First-principles data

Y4RuPd3 (P4/mmm) | r2SCAN meta-GGA | product of resistivity and electron mean free path along the least favourable axis 16.0 ×10⁻¹⁶ Ω m²
Ag₄Ga₂Sr (Cmmm, no. 65) | r2SCAN meta-GGA | product of resistivity and electron mean free path along the least favourable axis 15.3 ×10⁻¹⁶ Ω m²
Cu₃Ga₂La (P6₃/mmc, no. 194) | r2SCAN meta-GGA | product of resistivity and electron mean free path along the least favourable axis 16.1 ×10⁻¹⁶ Ω m²
ScHf3Ir2 (Pmc21) | r2SCAN meta-GGA | product of resistivity and electron mean free path along the least favourable axis 28.6 ×10⁻¹⁶ Ω m²